Simulation summary

Within r2SCAN, Mg3CuSn [Pmma] (remark: metallic, and in good metals electrons carry most of the heat) is found to have a ratio of bulk to shear moduli (K/G) of 3.09, a compressional wave velocity of 4.19 km s⁻¹, a shear sound velocity of 1.99 km s⁻¹, an average sound velocity of 2.24 km s⁻¹, a Debye temperature of 244 K and a κ_min of 0.61 W m⁻¹ K⁻¹.
Within r2SCAN, Hf2PtSi2 [P4/mbm] (remark: metallic, and in good metals electrons carry most of the heat) is found to have a ratio of bulk to shear moduli (K/G) of 1.90, a compressional wave velocity of 5.05 km s⁻¹, a shear sound velocity of 2.81 km s⁻¹, an average sound velocity of 3.13 km s⁻¹, a Debye temperature of 367 K and a κ_min of 0.92 W m⁻¹ K⁻¹.